Computed values

Calculations on the (10-10) surface of Al(IO3)3 (space group P63) (ending in O over O, I and O, from the bulk band edges) with r2SCAN yield a valence band maximum below the vacuum level of 8.7 eV.
With r2SCAN, we obtain for CsK2Br3 (space group P-3m1) a hole conductivity effective mass (directional harmonic mean) of 1.599 m_e.
Calculations on Tl2CuHgBr6 (space group C2/m) with r²SCAN+U+rVV10 yield a NN Cu–Br separation of 2.43 Å, a NN Hg–Br separation of 2.48 Å and a NN Tl–Br separation of 3.27 Å.
Calculations on NaCl-type calcium monotelluride (100) (top layer CaTe, then CaTe) with r²SCAN+rVV10 yield a surface formation energy of 0.5 J m-2.
Calculations on Fe2TiIn (space group P4/mmm) with r2SCAN yield a Fe local moment of 2.68 Bohr magnetons, a Ti local moment of -1.10 Bohr magnetons and an In local moment of -0.06 Bohr magnetons.
With r2SCAN, we obtain for V2RuIr5 (space group Amm2) an elastic modulus c44 of 209 GPa, an elastic modulus c55 of 163 GPa and an elastic modulus c66 of 166 GPa.
Calculations on silver gallium disulfide (110) (space group Pna21) (top layer AgS, then Ag) with r2SCAN yield an energy of occupied surface states above the valence band maximum of 0.41 eV and a directionally averaged tensile surface stress of -0.4 N/m.
Calculations on the (001) surface of Ce3Al2I2 (space group C2/m) (ending in I over I and Ce) with r²SCAN+rVV10 yield a directionally averaged tensile surface stress of 0.1 N/m.
With r2SCAN, we obtain for a random alloy of Zr0.75Nb0.25O2 (space group P21/c) a site-averaged size of the atomic-sphere spin moment on niobium of 0.42 Bohr magnetons.
With HSE06, we obtain for Li4Ba2InBi3 (space group P-4m2) a calculated VBM–CBM gap of 0.0 eV.
Calculations on HfRuSi (space group P-62m) with r2SCAN yield a volume of 16 Å3/atom.
Calculations on BaMnPF (space group P4/nmm) (at 300 K) with r2SCAN yield a phononic part of the thermal conductivity of 7.3 W m⁻¹ K⁻¹, a k_L (no isotope scattering) of 7.3 W m⁻¹ K⁻¹, a polycrystalline lattice thermal conductivity (100 nm grain size) of 4.3 W m⁻¹ K⁻¹, a lattice thermal diffusivity of 3.9 mm²/s, an isochoric heat capacity per unit volume of 1.86 MJ/(m³ K) and a heat-capacity-weighted relative anharmonic linewidth (% of phonon frequency) of 1.1.
With r2SCAN, we obtain for 4H-gold an elastic modulus c11 of 196 GPa, an elastic modulus c12 of 148 GPa, an elastic modulus c13 of 128 GPa, an elastic modulus c33 of 186 GPa and an elastic modulus c44 of 13.8 GPa.
With r²SCAN shifted to the HSE06 gap, we obtain for RbK3(SeO4)2 (space group P-3m1) an optical absorption edge at 1 μm⁻¹ (direct transitions only) of 6.63 eV, a calculated absorption onset energy minus bandgap of 0.86 eV, an optical absorption edge at 10 μm⁻¹ (direct transitions only) of 7.08 eV, a 589 nm absorption coefficient due to k-conserving transitions of 0.00 per μm and a photovoltaic efficiency limit of a 0.5 μm film from direct optical transitions of 0.0 %.
With PET-OMat-S (machine-learned potential), we obtain for MgCd2HgS4 (space group I-42m) a volume of 26 Å3/atom.
With r2SCAN, we obtain for V2Rh2Au (space group P4/mbm) a mean Bader basin volume V_Bader of V of 9.8 Å^3, a mean Bader basin volume V_Bader of Rh of 17.1 Å^3 and a mean Bader basin volume V_Bader of Au of 19.8 Å^3.